First-principles data

LDA run on Ti2TaGeSi5 (space group C2) finished: unit-cell volume = 253.1 Å³, number of formula units Z = 2
r²SCAN run on Ho3Rh9Sn3Si2 (space group P-62m) finished: unit-cell volume (17 atoms) = 284.4 Å³
PET-MAD-S 1.6+D3(BJ) (machine-learned potential) run on Rn (space group P63/mmc) finished: unit-cell volume (2 atoms) = 132.8 Å³, volume per atom = 66.41 Å³
PET-OMAD-S (machine-learned potential) run on ordered Cd0.2Hg0.8Se (space group I-4) finished: unit-cell volume (20 atoms) = 573.7 Å³, volume per atom = 28.68 Å³
PET-OMat-S (machine-learned potential) run on ZnGa6SiN8 (space group Pm) finished: unit-cell volume = 183.7 Å³, number of atoms in the cell = 16
r²SCAN run on Nb3W2Mo (space group Amm2) finished: unit-cell volume = 200.5 Å³, number of formula units Z = 2
r²SCAN run on Ca2Pt2Ga (space group Immm) finished: unit-cell volume = 211.1 Å³, number of atoms in the cell = 10
r²SCAN run on Pt5Te (space group C2/m) finished: unit-cell volume (12 atoms) = 197.1 Å³
LDA run on La2PbSnO6 (space group R-3) finished: unit-cell volume (hexagonal axes) = 458.0 Å³, number of atoms in the cell = 30
r²SCAN run on Ni4Sb3Te5 (space group R3) finished: unit-cell volume (hexagonal axes) = 771.1 Å³, number of atoms in the cell = 36
PET-OMAD-S (machine-learned potential) run on CdMg3S2Se2 (space group Cmm2) finished: unit-cell volume = 396.6 Å³, number of formula units Z = 2
PBEsol run on KBe2BO3H2 (space group R32) finished: unit-cell volume (hexagonal axes, Z = 3) = 300.9 Å³
rVV10 run on ordered PtS1.25Se0.75 (space group Pm) finished: unit-cell volume = 242.3 Å³, number of atoms in the cell = 12, volume per atom = 20.20 Å³
PBE run on CoNiB2 (space group I41md) finished: unit-cell volume (Z = 4) = 127.2 Å³
HSEsol run on zinc-blende ZnSe (space group F-43m) finished: unit-cell volume (Z = 4) = 179.0 Å³
PET-OMat-S (machine-learned potential) run on VAu5As (space group P4/mmm) (remark: not the ground state) finished: unit-cell volume (7 atoms) = 132.0 Å³